Calculated properties

crystal & space group & case & theory & remark & result \\
\hline
La$_3$Ir$_2$Ga$_9$ & Immm & - & r2SCAN meta-GGA & - & interband ε2 (0.5 eV) 65; interband ε2 (0.75 eV) 44; interband ε2 (1 eV) 35; interband ε2 (1.25 eV) 33; interband ε2 (1.5 eV) 31; interband ε2 (2 eV) 24 \\
amorphous Ti52La36Al12 oxide & - & - & r2SCAN+rVV10 & a learned potential made the glass; this method failed its lab check; its conductivities tend to be low & Allen-Feldman thermal conductivity (100 K) 0.413 W/(m K); Allen-Feldman thermal conductivity (150 K) 0.586 W/(m K); Allen-Feldman thermal conductivity (200 K) 0.714 W/(m K); Allen-Feldman thermal conductivity (250 K) 0.806 W/(m K); Allen-Feldman thermal conductivity (400 K) 0.957 W/(m K); Allen-Feldman thermal conductivity (500 K) 1.00 W/(m K) \\
Mn$_2$Sn$_3$O$_8$ & C2/m & - & r2SCAN+U & - & electron mass (along b) 0.29 m_e; electron mass (at 2° from c) 0.30 m_e; electron mass (at 2° from the normal to the bc plane) 0.36 m_e \\
Rh$_4$Zn$_3$As & P4/mmm & - & r2SCAN meta-GGA & - & plasma frequency 4.12 eV; rms Fermi velocity 5.58 ×10⁵ m/s; resistivity times mean free path 21.4 ×10⁻¹⁶ Ω m²; lowest plasma frequency 3.90 eV; highest plasma frequency 4.22 eV; resistivity times mean free path along best axis 21.1 ×10⁻¹⁶ Ω m² \\
K$_4$Ti$_2$(O$_2$)$_2$F$_8$·H$_2$O & C2/c & - & r2SCAN meta-GGA & - & mean Bader basin volume (K) 19.3 Å³; mean Bader basin volume (Ti) 6.6 Å³; mean Bader basin volume (O) 15.8 Å³; mean Bader basin volume (H) 2.0 Å³; mean Bader basin volume (F) 15.2 Å³ \\
Ba$_4$TiRu$_3$O$_{12}$ & R$\bar{3}$m & - & r2SCAN with spin–orbit coupling & - & magnetic anisotropy constant -6.80 MJ/m³; magnetic anisotropy energy -5.7 meV per magnetic atom \\
Nb$_6$MnMg & Pm$\bar{3}$ & -0.8% uniaxial strain along [111] & OFR2 & - & energy relative to the unstrained cell 0.323 meV/atom; uniaxial stress, positive in tension -0.716 GPa \\
Ag$_2$CoGeSe$_4$ & Pmn2$_1$ & spins up-up-down-down & DFT (PBEsol) & - & density of states within about 0.4 eV of the Fermi level 0.473 states/eV per atom; largest spin moment on one atom 1.838 μB; energy relative to the parallel start -22.29 meV per Co atom \\
SnSiSe4 & P-42c & electrons & r2SCAN with spin–orbit coupling & The undoped crystal's own electrons and holes change the coefficient by 10 μV/K or more up to 10¹⁸ per cm³ at 900 K, and the second set's often at heavier doping and lower temperature too. Those values hang on the gap, and on giving electrons and holes the same relaxation time. r2SCAN usually makes a gap too narrow. HSE06 gives these bands a gap of 1.22 eV & Seebeck coefficient at 600 K (doping 1e+18 per cm³) -388 μV/K; Seebeck coefficient at 600 K (doping 1e+19 per cm³) -208 μV/K; Seebeck coefficient at 600 K (doping 1e+20 per cm³) -96 μV/K \\
LaY$_3$Ru & Cm & - & r2SCAN meta-GGA & - & resistivity times mean free path along worst axis 49.3 ×10⁻¹⁶ Ω m²; spin polarisation of current -8 % \\
ordered In$_{0.25}$Ga$_{0.75}$P & P$\bar{4}$m2 & - & DFT (PBEsol) & - & volume 21.3 Å³/atom \\
BaSrSi & F$\bar{4}$3m & - & r2SCAN meta-GGA & - & formation energy -0.42 eV/atom \\
GeP2S6 & R3 & electrons & HSE06 with spin–orbit coupling & - & Seebeck coefficient at 900 K (doping 1e+18 per cm³) -695 μV/K; Seebeck coefficient at 900 K (doping 1e+19 per cm³) -498 μV/K; Seebeck coefficient at 900 K (doping 1e+20 per cm³) -309 μV/K; Seebeck coefficient at 900 K (doping 1e+21 per cm³) -140 μV/K \\
Hf$_3$Pd$_4$As$_4$ & Pm & hole transport & HSE06 with spin–orbit coupling & - & Seebeck coefficient at 900 K (doping 1e+18 per cm³) 0 μV/K; Seebeck coefficient at 900 K (doping 1e+19 per cm³) 1 μV/K; Seebeck coefficient at 900 K (doping 1e+20 per cm³) 9 μV/K; Seebeck coefficient at 900 K (doping 1e+21 per cm³) 42 μV/K \\
Na$_3$La$_2$ScTe$_6$ & C2/m & - & r2SCAN+rVV10 & - & energy above hull 18 meV/atom; cohesive energy 4.14 eV/atom; density 4.96 g/cm³; formation energy with spin-orbit coupling -1.542 eV/atom \\
NaSr$_3$NbO$_6$ & R$\bar{3}$c & at 300 K & r2SCAN meta-GGA & - & lattice thermal conductivity 3.9 W/(m K); isotopically pure lattice thermal conductivity 3.9 W/(m K); lattice thermal conductivity in 100 nm grains 2.8 W/(m K); lattice thermal diffusivity 1.6 mm²/s; isochoric heat capacity 2.38 MJ/(m³ K); heat capacity weighted anharmonic linewidth percent of frequency 2.6 \\